r2SCAN+rVV10 gives K2SrNpBr8 (P2/m) a volume of the unit cell (Z = 1) of 454.8 Å³. SG4 predicts that CdLaMgSc (Imm2) has a volume of the unit cell of 205.8 Å³, a number of formula units Z of 2 and a volume per atom of 25.73 Å³.